Calculated properties

AlCuKF6 (P4mm) / a learned potential, harmonic, on a structure that the potential relaxed and DFT didn't / ratio of the lowest phonon gap's upper edge to its lower (1 if there is no gap) by a learned potential: 1.14 / zero-point energy by a learned potential: 55.9 meV per atom / vibrational entropy at 298 K by a learned potential: 207.0 J/(mol K)
Sr3LiSbO6 (R-3c), element: Sb / a learned potential, harmonic, on a structure that the potential relaxed and DFT didn't / ratio of the lowest phonon gap's upper edge to its lower (1 if there is no gap) by a learned potential: 1.1 / zero-point energy by a learned potential: 56.8 meV per atom / vibrational entropy at 298 K by a learned potential: 250 J/(mol K) / mean frequency of Sb's vibrations by a learned potential: 252 cm⁻¹ / root-mean-square displacement of Sb along one axis at 298 K by a learned potential: 0.057 Å
Co4K3F13 (I4/mmm) / PET-OMat, harmonic (on a structure that the potential relaxed and DFT didn't) / ratio of the lowest phonon gap's upper edge to its lower (1 if there is no gap) by a learned potential: 1.31 / zero-point energy by a learned potential: 41.9 meV per atom / vibrational entropy at 298 K by a learned potential: 562 J/(mol K) / harmonic heat capacity at 298 K by a learned potential: 444 J/(mol K)
ZrSi2-type hafnium digermanide (HfGe2), element: Ge / PET-OMAD, harmonic (on a structure that the potential relaxed and DFT didn't) / ratio of the lowest phonon gap's upper edge to its lower (1 if there is no gap) by a learned potential: 1 / zero-point energy by a learned potential: 27.9 meV per atom / vibrational entropy at 298 K by a learned potential: 105.9 J/(mol K) / harmonic heat capacity at 298 K by a learned potential: 71.4 J/(mol K) / mean frequency of Ge's vibrations by a learned potential: 166 cm⁻¹ / root-mean-square displacement of Ge along one axis at 298 K by a learned potential: 0.077 Å
La4Pt3 (I-43d) / PET-MAD, harmonic, on a structure that the potential relaxed and DFT didn't / ratio of the lowest phonon gap's upper edge to its lower (1 if there is no gap) by a learned potential: 1 / zero-point energy by a learned potential: 12.9 meV per atom / vibrational entropy at 298 K by a learned potential: 392.0 J/(mol K)
PtK2Te2 (Immm), element: Te / a learned potential, harmonic, on a structure that the potential relaxed and DFT didn't / ratio of the lowest phonon gap's upper edge to its lower (1 if there is no gap) by a learned potential: 1 / zero-point energy by a learned potential: 20.3 meV per atom / vibrational entropy at 298 K by a learned potential: 220.5 J/(mol K) / mean frequency of Te's vibrations by a learned potential: 111 cm⁻¹ / root-mean-square displacement of Te along one axis at 298 K by a learned potential: 0.119 Å
CoLiGe (P4/nmm) / PET-OMat, harmonic, on a structure that the potential relaxed and DFT didn't / ratio of the lowest phonon gap's upper edge to its lower (1 if there is no gap) by a learned potential: 1 / zero-point energy by a learned potential: 42.0 meV per atom / vibrational entropy at 298 K by a learned potential: 79.8 J/(mol K)
NaCsSe (P4/nmm), element: Cs / PET-MAD, harmonic (on a structure that the potential relaxed and DFT didn't) / ratio of the lowest phonon gap's upper edge to its lower (1 if there is no gap) by a learned potential: 1.06 / zero-point energy by a learned potential: 19.2 meV per atom / vibrational entropy at 298 K by a learned potential: 138.9 J/(mol K) / harmonic heat capacity at 298 K by a learned potential: 72.9 J/(mol K) / mean frequency of Cs's vibrations by a learned potential: 54 cm⁻¹ / root-mean-square displacement of Cs along one axis at 298 K by a learned potential: 0.159 Å
sulvanite-type Cu3TaS4 (P-43m) / PET-MAD, harmonic (on a structure that the potential relaxed and DFT didn't) / ratio of the lowest phonon gap's upper edge to its lower (1 if there is no gap) by a learned potential: 1.25 / zero-point energy by a learned potential: 37.5 meV per atom / vibrational entropy at 298 K by a learned potential: 255.2 J/(mol K) / harmonic heat capacity at 298 K by a learned potential: 180.8 J/(mol K)
CdErCsTe3 (Cmcm), element: Cs / a learned potential, harmonic, on a structure that the potential relaxed and DFT didn't / ratio of the lowest phonon gap's upper edge to its lower (1 if there is no gap) by a learned potential: 1 / zero-point energy by a learned potential: 16.9 meV per atom / vibrational entropy at 298 K by a learned potential: 293.4 J/(mol K) / mean frequency of Cs's vibrations by a learned potential: 54 cm⁻¹ / root-mean-square displacement of Cs along one axis at 298 K by a learned potential: 0.160 Å
LiNaI2 (Pmn21) / PET-MAD, harmonic (on a structure that the potential relaxed and DFT didn't) / ratio of the lowest phonon gap's upper edge to its lower (1 if there is no gap) by a learned potential: 1.3 / zero-point energy by a learned potential: 22.4 meV per atom / vibrational entropy at 298 K by a learned potential: 186.0 J/(mol K) / harmonic heat capacity at 298 K by a learned potential: 95.6 J/(mol K)
KCr2F6 (P-1) / PET-OMat, harmonic (on a structure that the potential relaxed and DFT didn't) / ratio of the lowest phonon gap's upper edge to its lower (1 if there is no gap) by a learned potential: 1 / zero-point energy by a learned potential: 48.1 meV per atom / vibrational entropy at 298 K by a learned potential: 245.7 J/(mol K) / harmonic heat capacity at 298 K by a learned potential: 191.7 J/(mol K)
IrLaSiH2 (P63/mmc), element: H / PET-MAD, harmonic (on a structure that the potential relaxed and DFT didn't) / ratio of the lowest phonon gap's upper edge to its lower (1 if there is no gap) by a learned potential: 1.38 / zero-point energy by a learned potential: 97.3 meV per atom / vibrational entropy at 298 K by a learned potential: 118.5 J/(mol K) / harmonic heat capacity at 298 K by a learned potential: 83.0 J/(mol K) / mean frequency of H's vibrations by a learned potential: 1083 cm⁻¹ / root-mean-square displacement of H along one axis at 298 K by a learned potential: 0.153 Å
CaTiTaH6 (I4mm), element: H / PET-MAD, harmonic (on a structure that the potential relaxed and DFT didn't) / ratio of the lowest phonon gap's upper edge to its lower (1 if there is no gap) by a learned potential: 3.17 / zero-point energy by a learned potential: 158.0 meV per atom / vibrational entropy at 298 K by a learned potential: 93.6 J/(mol K) / harmonic heat capacity at 298 K by a learned potential: 86.4 J/(mol K) / mean frequency of H's vibrations by a learned potential: 1176 cm⁻¹ / root-mean-square displacement of H along one axis at 298 K by a learned potential: 0.128 Å
Hg4SeS3 (Pm) / PET-MAD, harmonic (on a structure that the potential relaxed and DFT didn't) / ratio of the lowest phonon gap's upper edge to its lower (1 if there is no gap) by a learned potential: 1.37 / zero-point energy by a learned potential: 25.3 meV per atom / vibrational entropy at 298 K by a learned potential: 370.4 J/(mol K) / harmonic heat capacity at 298 K by a learned potential: 188.0 J/(mol K)
zirconium sulfocarbide (Zr2CS) (R3m) / PET-MAD, harmonic (on a structure that the potential relaxed and DFT didn't) / ratio of the lowest phonon gap's upper edge to its lower (1 if there is no gap) by a learned potential: 1.48 / zero-point energy by a learned potential: 53.5 meV per atom / vibrational entropy at 298 K by a learned potential: 88.4 J/(mol K) / harmonic heat capacity at 298 K by a learned potential: 83.6 J/(mol K)
AgPd2H2 (I4/mmm) / a learned potential, harmonic, on a structure that the potential relaxed and DFT didn't / ratio of the lowest phonon gap's upper edge to its lower (1 if there is no gap) by a learned potential: 1.32 / zero-point energy by a learned potential: 50.0 meV per atom / vibrational entropy at 298 K by a learned potential: 136.0 J/(mol K)
KCrSn2O6 (P2/m) / PET-OMat, harmonic (on a structure that the potential relaxed and DFT didn't) / ratio of the lowest phonon gap's upper edge to its lower (1 if there is no gap) by a learned potential: 1 / zero-point energy by a learned potential: 63.4 meV per atom / vibrational entropy at 298 K by a learned potential: 198 J/(mol K) / harmonic heat capacity at 298 K by a learned potential: 195 J/(mol K)
ZrB12 (Fm-3m), element: Zr / a learned potential, harmonic, on a structure that the potential relaxed and DFT didn't / ratio of the lowest phonon gap's upper edge to its lower (1 if there is no gap) by a learned potential: 1.21 / zero-point energy by a learned potential: 119.7 meV per atom / vibrational entropy at 298 K by a learned potential: 116 J/(mol K) / mean frequency of Zr's vibrations by a learned potential: 140 cm⁻¹ / root-mean-square displacement of Zr along one axis at 298 K by a learned potential: 0.067 Å
Zr15O2 (P-3) / PET-MAD, harmonic (on a structure that the potential relaxed and DFT didn't) / ratio of the lowest phonon gap's upper edge to its lower (1 if there is no gap) by a learned potential: 1.1 / zero-point energy by a learned potential: 29.9 meV per atom / vibrational entropy at 298 K by a learned potential: 598 J/(mol K) / harmonic heat capacity at 298 K by a learned potential: 400 J/(mol K)
Li2Si3B2O10 (P3121) / a learned potential, harmonic, on a structure that the potential relaxed and DFT didn't / ratio of the lowest phonon gap's upper edge to its lower (1 if there is no gap) by a learned potential: 1.01 / zero-point energy by a learned potential: 109.9 meV per atom / vibrational entropy at 298 K by a learned potential: 201 J/(mol K)
Ga2K2As2O7 (P-3m1) / a learned potential, harmonic, on a structure that the potential relaxed and DFT didn't / ratio of the lowest phonon gap's upper edge to its lower (1 if there is no gap) by a learned potential: 1.35 / zero-point energy by a learned potential: 62.6 meV per atom / vibrational entropy at 298 K by a learned potential: 324 J/(mol K)
NiMnAs (P4/nmm), element: Ni / PET-OMat, harmonic (on a structure that the potential relaxed and DFT didn't) / ratio of the lowest phonon gap's upper edge to its lower (1 if there is no gap) by a learned potential: 1 / zero-point energy by a learned potential: 31.1 meV per atom / vibrational entropy at 298 K by a learned potential: 99.0 J/(mol K) / harmonic heat capacity at 298 K by a learned potential: 70.5 J/(mol K) / mean frequency of Ni's vibrations by a learned potential: 178 cm⁻¹ / root-mean-square displacement of Ni along one axis at 298 K by a learned potential: 0.087 Å
CdPdBa2 (Amm2) / PET-MAD, harmonic (on a structure that the potential relaxed and DFT didn't) / ratio of the lowest phonon gap's upper edge to its lower (1 if there is no gap) by a learned potential: 1 / zero-point energy by a learned potential: 13.6 meV per atom / vibrational entropy at 298 K by a learned potential: 212.4 J/(mol K) / harmonic heat capacity at 298 K by a learned potential: 98.4 J/(mol K)